Computed values

r2SCAN+rVV10 run on ZrSnSe3Te in P3m1, on the lattice of ZrPtSe3Te finished: average nearest-neighbour interatomic distance = 2.718 Å, ⟨dNN⟩ (Sn site, 6-fold coordination) = 2.779 Å
HSE06 run on MgCd2Sb2 in I4_1/acd finished: computed lowest direct bandgap = 0.78 eV
r²SCAN run on SrPd6SiAs3 in P-6m2 finished: Vzz at the As nucleus = 1.41 ×10²¹ V/m², asymmetry parameter of the electric field gradient at As = 0.86, modulus of the arsenic nuclear quadrupole coupling e²Qq/h = 10.6 MHz, highest-frequency As NQR line = 5.94 MHz
r2SCAN+rVV10 run on glassy SiSbSe (atomic ratio Si:Sb:Se = 14:15:71) (remark: a learned potential made the glass) finished: vibrational specific heat (harmonic, T = 100 K) = 0.213 J/g·K, vibrational specific heat (harmonic, T = 150 K) = 0.253 J/g·K, vibrational specific heat (harmonic, T = 200 K) = 0.275 J/g·K, vibrational specific heat (harmonic, T = 250 K) = 0.288 J/g·K, vibrational specific heat (harmonic, T = 300 K) = 0.296 J/g·K, vibrational specific heat (harmonic, T = 400 K) = 0.305 J/g·K
PBEsol+D3(BJ) run on Ga7AlTeSe7 in P3m1 finished: orientationally averaged effective hole mass (harmonic average) = 0.266 m₀
rVV10 run on Si3GeS8 in I-42m finished: electron effective mass = 0.42 m₀
r2SCAN+rVV10 run on Ga2ZrCl6 in P2_1/c finished: m* of holes at 14° from the normal to (001) = 1.2 m₀, valence-band hole effective mass at an angle of 14° to a = 1.5 m₀, effective mass of holes in the b direction = 8.1 m₀
r2SCAN+rVV10 run on BiAuSe in P3m1 finished: density of states at the Fermi level with spin-orbit coupling = 0.31 per eV per atom
r²SCAN run on MoPd6Pt2 in C2/m finished: shear elastic modulus = 80.3 GPa, elastic modulus = 215 GPa, Poisson's ratio σ = 0.34, calculated density = 13.9 g/cc, bulk modulus = 218 GPa, elastic anisotropy index Aᵁ = 0.62
r2SCAN + SOC run on TaMnRu2 in P4/mmm finished: orbital moment μL of Ru with magnetisation parallel to [110] = 0.000 Bohr magnetons, orbital moment μL of Ru with magnetisation parallel to [1 −1 0] = -0.006 Bohr magnetons
HSE06@PBE run on Pb2ZnWO6 in Fm-3m finished: computed minimum direct band gap = 3.850 eV
r²SCAN run on Sc21Zr6N26 in R-3m finished: enthalpy of formation = -2.13 eV/atom
SG4 run on tetragonal scheelite BiVO4 in I41/a finished: lowest Γ-point phonon frequency excluding acoustic modes (imaginary reported as negative) = 71.78 1/cm
r²SCAN run on MgCd3Zn2Se6 in P3m1 finished: Voigt–Reuss–Hill shear modulus = 18.11 GPa, Young's modulus E in the Hill approximation = 48.90 GPa, C11 = 77.70 GPa, C12 = 42.81 GPa, C13 = 37.95 GPa
HSE06 run on Cr3VCN in Imm2 finished: computed energy gap = 0.00 eV
r²SCAN run on CuMn3Sn2S8 in R3m finished: 3d-projected electron count per Cu site in the occupied bands = 9.7, copper 3d band centre (filled states only, Fermi level at zero) = -2.15 eV, 3d-projected electron count per Mn site in the occupied bands = 5.3, manganese 3d band centre (filled states only, Fermi level at zero) = -3.24 eV, 5s-projected electron count per Sn site in the occupied bands = 1.2, tin 5s band centre (filled states only, Fermi level at zero) = -9.03 eV